r2SCAN+SOC gives La2BiTe (space group Pmmm, orthorhombic) a conventional cell volume (4 atoms) of 142.0 Å³.
r2SCAN+U predicts that MnAsO2 (space group P-1) has a conventional cell volume (Z = 1) of 50.00 Å³.